[r2SCAN] Pd2InAl (P4/mmm): ρλ figure of merit along the worst transport axis = 12.0 ×10⁻¹⁶ Ω m²
[r2SCAN] BaNbO3 (P63/mmc): lowest principal plasma energy = 1.48 eV, principal plasma energy ratio ħω_p,mid/ħω_p,max = 1, α_sol (flat surface) = 68 %, daylight transmittance at a film thickness of 10 nm = 90 %, negative of the ratio of the real to the imaginary part of the permittivity at 633 nm = 0.00, reflectance at 633 nm = 20 %
[MACE-MPA-0 (machine-learned potential)] BeZn4Se5 (I-4): lowest ω_opt(Γ) (< 0 if imaginary) = 75.45 cm-1
[r2SCAN] Er2Ni2In (Cmmm): volume per atom = 20 Å^3/atom
[r2SCAN] La2Au2Zn (C2/m): density of states at the Fermi energy including spin-orbit interaction = 0.86 per eV per atom
[HSE06] KAgUSe3 (Cmcm): calculated bandgap = 1.9 eV
[r²SCAN with HSE06 band edges] Zn2SnSiAs4 (I-4), substitutional cerium impurity at the zinc site (Ce_Zn), Wyckoff 2c, x = 0, y = 0.5, z = 0.25 (remark: further charges may be stable): zero-phonon line for hole capture in charge state -1 = 1.18 eV, Franck-Condon shift dFC for capture of a hole by a center of charge -1 = 0.95 eV, mean phonon energy Eph for capture of a hole by the -1 charge state = 10 meV, lower bound on the electron–phonon coupling strength (Huang–Rhys S) for hole capture at defect charge -1 = 97.6, classical barrier height Eb for nonradiative h⁺ capture at q = -1 = 0.01 eV
[r2SCAN] CaRhN (P4/mmm): CIELAB lightness = 83, a* coordinate in CIELAB color space = -2, yellowness (b*) = 7, chroma (C*ab) = 8